Computed values

PdLi4 intermetallic in Immm
functional: HSE06 hybrid DFT
unit-cell volume (10 atoms): 161.9 Å³

sodium copper vanadium fluoride NaCuVF6 in Pc
functional: r2SCAN meta-GGA
unit-cell volume: 216.7 Å³
number of atoms in the cell: 18

Nb3WMo4 intermetallic in P4/mmm
functional: r²SCAN+rVV10
unit-cell volume (8 atoms): 130.6 Å³

La2Ru3Pt intermetallic in R-3m
functional: SevenNet-0 (machine-learned potential)
unit-cell volume (hexagonal axes, Z = 3): 349.8 Å³
volume per atom: 19.43 Å³

ordered GeSiI0.5Br0.5 in P3m1
functional: rev-vdW-DF2
unit-cell volume: 163.1 Å³
number of atoms in the cell: 6

Ti2FeHg in P4/nmm
functional: r2SCAN meta-GGA
unit-cell volume (8 atoms): 130.5 Å³

BeGeP2 in I-42d
functional: r²SCAN+rVV10
unit-cell volume (Z = 4): 278.4 Å³
volume per atom: 17.40 Å³

NiRu7 intermetallic in P-6m2
functional: r2SCAN meta-GGA
unit-cell volume (8 atoms): 105.9 Å³